DFT results

| Formula | Space group | Functional | Result |
|---|---|---|---|
| cubic MoLiFr2I6 | Fm-3m, #225 | r²SCAN+SOC | magnetic anisotropy constant -0.036 MJ/m³; magnetic anisotropy energy -0.089 meV per magnetic atom |
| YInVCl6 | P-31c | r²SCAN+SOC | magnetic anisotropy constant -0.0095 MJ/m³ |
| orthorhombic AlCo2Sc | Pmma, #51 | r²SCAN+SOC | magnetic anisotropy constant 1.02 MJ/m³; magnetic anisotropy energy 0.19 meV per magnetic atom; magnetic anisotropy field 4.6 T; magnetic hardness parameter 2.05; bound on the energy product 61 kJ/m³; spin magnetisation 0.55 T |
| monoclinic GaFe4V | C2/m, #12 | r²SCAN+SOC | magnetic anisotropy constant 0.63 MJ/m³; magnetic anisotropy energy 0.058 meV per magnetic atom; magnetic anisotropy field 1.2 T; magnetic hardness parameter 0.70; bound on the energy product 322 kJ/m³; spin magnetisation 1.27 T |